Computed values

Zr8Pd3Zn (P4/mmm), (100) surface, ending in Zr4PdZn over Zr4Pd2 and, on the other side, ending in Zr4Pd2 over Zr4PdZn by r²SCAN → average surface energy of the two slab faces 1.98 J/m2, mean surface stress (fxx + fyy)/2 (tension positive) 2.1 N/m
orthorhombic FeHfSi₂(010) (Immm), top layer HfSi₃ (out of HfSi₄), then Si and, on the other side, top layer Si (out of HfSi₄), then Si by r²SCAN → average surface energy of the two slab faces 2.11 J/m2, mean surface stress (fxx + fyy)/2 (tension positive) 2.8 N/m
rhombohedral Sn₂K₂O₃(011̄2) (R3̄m), top layer K₂O, then Sn₂O₂ and, on the other side, top layer Sn₂O₂, then K₂O by r²SCAN → average surface energy of the two slab faces 0.52 J/m2, onset of empty surface states below the bulk CB edge 0.65 eV, mean surface stress (fxx + fyy)/2 (tension positive) 0.3 N/m
FeAl6 (Cmcm), (001) surface, ending in half a plane of Al over 2 Al and, on the other side, ending in half a plane of Al over FeAl2 by r²SCAN → average surface energy of the two slab faces 1.42 J/m2, mean surface stress (fxx + fyy)/2 (tension positive) 1.9 N/m
trigonal Sn₂AuPd₃La₂(101̄1) (P3m1), top layer a half layer of Sn, then La by r²SCAN → average surface energy of the two slab faces 1.13 J/m2, mean surface stress (fxx + fyy)/2 (tension positive) 1.7 N/m
tetragonal Sc₄CSb₂(103) (I4/mmm), top layer Sc, then ScC and, on the other side, top layer Sb, then Sc by r²SCAN → average surface energy of the two slab faces 1.20 J/m2, mean surface stress (fxx + fyy)/2 (tension positive) 0.8 N/m
Y3C4 (P4/mnc), (101) surface, ending in YC over YC, C and YC and, on the other side, ending in C over C by r²SCAN → average surface energy of the two slab faces 1.37 J/m2, mean surface stress (fxx + fyy)/2 (tension positive) 0.3 N/m
rhombohedral AuSr₈N₄(101̄1) (R3̄m), top layer 2 Sr, then AuN₂ and, on the other side, top layer 2 Sr, then 2 N by r²SCAN+rVV10 → average surface energy of the two slab faces 0.77 J/m2, mean surface stress (fxx + fyy)/2 (tension positive) 1.0 N/m